Within DFT (PBEsol), CaGaP (P4/nmm) is found to have a volume of the unit cell of 134.9 Å³ and a number of formula units Z of 2.
Within PBE0, Cs2 Pd1 Se8 (I4₁/acd) is found to have a volume of the unit cell (88 atoms) of 3118 Å³.
MgAl2Se4 (R-3m) was studied in vdW-DF3-opt2, where its volume of the unit cell (hexagonal axes, 21 atoms) equals 507.7 Å³.
In2Te5(I) (Cc) was studied in r2SCAN+rVV10, where its volume of the unit cell (Z = 4) equals 982.0 Å³.
KI (Pm-3m) was studied in PET-MAD-S 1.6 (machine-learned potential), where its volume of the unit cell equals 78.55 Å³, its number of atoms in the cell equals 2 and its volume per atom equals 39.27 Å³.
Within PET-OMAD-S (machine-learned potential), Zr (Fm-3m) is found to have a volume of the unit cell of 88.84 Å³ and a number of atoms in the cell of 4.
Within hybrid DFT (HSE06), Al2 C2 Cr3 Ta1 (P3m1) is found to have a volume of the unit cell (8 atoms) of 92.87 Å³.
Ge1 Hg1 Mn2 O6 (R3) was studied in DFT (PBEsol), where its volume of the unit cell (hexagonal axes, 30 atoms) equals 325.1 Å³.
ordered Al₀.₂₅Ga₀.₇₅Bi (P-43m) was studied in PET-OMAD-S (machine-learned potential), where its volume of the unit cell (8 atoms) equals 254.3 Å³ and its volume per atom equals 31.79 Å³.
Within SCAN, Al1 Zn1 Zr2 (Pmmm) is found to have a volume of the unit cell (Z = 1) of 74.50 Å³.
Within r2SCAN+rVV10, C14H12O3 (P-1) is found to have a volume of the unit cell (58 atoms) of 531.9 Å³.
Gd3 Na3 Si4 W1 (P3m1) was studied in PBE+U, where its volume of the unit cell (Z = 2) equals 511.1 Å³ and its volume per atom equals 23.23 Å³.
Pd4 Ti1 (I4/m) was studied in DFT (r2SCAN), where its volume of the unit cell equals 149.0 Å³ and its number of atoms in the cell equals 10.
Within optPBE-vdW, ordered AgZn₂Al₀.₅Ga₀.₅Se₄ (Amm2) is found to have a volume of the unit cell of 795.8 Å³ and a number of atoms in the cell of 32.
Within DFT (r2SCAN), Nb1 O4 Rh1 (Cmcm) is found to have a volume of the unit cell of 266.4 Å³ and a number of atoms in the cell of 24.
Within optB86b-vdW, Se2 Ta1 (P-6m2) is found to have a volume of the unit cell of 262.6 Å³, a number of formula units Z of 4 and a volume per atom of 21.88 Å³.